First-principles data

| compound | space group | case | theory | remark | result |
|---|---|---|---|---|---|
| NbRh3(111) (Pm-3m) covered by DyH2(111) (Fm-3m) | - | - | r²SCAN+rVV10 | - | work of separation 2.87 J/m^2; shortest film–substrate distance 1.72 Å; contact potential across the interface -2.00 eV |
| NiCuO2 | C2/m, No. 12 | - | r²SCAN+U and HSE06 | - | electronic dielectric constant 5.46; phonon contribution to the static permittivity 4.73; n 2.34; linear birefringence 0.351; normal-incidence reflectance below the band gap 0.160; high-frequency polarizability α∞ 5.49 Å³ per formula unit |
| Hf2N2S | Immm, No. 71 | n-type conduction | r²SCAN+SOC | - | maximum S²σ/τ at 300 K for abs(S) ≥ 100 μV/K 9.5 ×10¹⁰ W/(m K² s) |
| SnNb4Ti2Te | Pmmm, No. 47 | - | r²SCAN+rVV10 | the magnetic order is undecided | magnetization M 0.00 μB per atom |